Calculated properties

| crystal | space group | case | theory | result |
|---|---|---|---|---|
| Sr2PtZn | R3m | - | r²SCAN+rVV10+SOC | DOS near E_F (about ±0.2 eV) 0.552 states/eV per atom; average Fermi velocity 4.961 10⁵ m/s |
| TaPd2Zn | P4/mmm | - | DFT-PBEsol | DOS near E_F (about ±0.2 eV) 0.477 states/eV per atom; Voigt–Reuss–Hill shear modulus 80.96 GPa; Young's modulus E in the Hill approximation 213.2 GPa; elastic stiffness coefficient c11 327.1 GPa; elastic stiffness coefficient c12 104.7 GPa; elastic stiffness coefficient c13 159.2 GPa |
| NiAlSn | F-43m | at the lattice parameters of NiAlGe | mBEEF | DOS near E_F (about ±0.2 eV) 0.278 states/eV per atom; average Fermi velocity 10.86 10⁵ m/s; largest local magnetic moment (spin contribution) 0.000 Bohr magnetons |
| MgLuNi₂P₂ | P-3m1 | at the lattice parameters of MgLaNi₂P₂ | WC | DOS near E_F (about ±0.2 eV) 0.615 states/eV per atom |
| BaAgZn₂ | Fm-3m | at the lattice parameters of BaMgZn₂ | WC | DOS near E_F (about ±0.2 eV) 0.845 states/eV per atom; average Fermi velocity 4.328 10⁵ m/s |
| diyttrium carbide electride | R-3m | - | optPBE-vdW | DOS near E_F (about ±0.2 eV) 0.904 states/eV per atom; average Fermi velocity 2.132 10⁵ m/s |
| Ca2Au2AsSb | P3m1 | - | DFT (LDA) | DOS near E_F (about ±0.2 eV) 0.055 states/eV per atom |
| GaB₂NSb₂ | P3m1 | - | rMS-RPBEl | DOS near E_F (about ±0.2 eV) 0.085 states/eV per atom |
| Ta₂P₃ | P-6m2 | - | DFT-HSE06 | DOS near E_F (about ±0.2 eV) 0.419 states/eV per atom; Voigt–Reuss–Hill shear modulus 89.63 GPa; Young's modulus E in the Hill approximation 226.6 GPa; elastic stiffness coefficient c11 217.2 GPa; elastic stiffness coefficient c12 66.07 GPa; elastic stiffness coefficient c13 148.4 GPa |
| CrSnO₂ | P6₃/mmc | (11-20) in-plane biaxial strain of +1.5%, no out-of-plane cell relaxation | optB88-vdW+U | DOS near E_F (about ±0.2 eV) 0.104 states/eV per atom; spin polarisation in the vicinity of the Fermi level 1.02 %; largest local magnetic moment (spin contribution) 3.036 Bohr magnetons |
| YLuBi₂ | P4/mmm | at the lattice parameters of YUBi₂ | PBEsol+SOC | DOS near E_F (about ±0.2 eV) 0.164 states/eV per atom |
| La₂Al₂Te | R-3m | - | rSCAN | DOS near E_F (about ±0.2 eV) 0.464 states/eV per atom |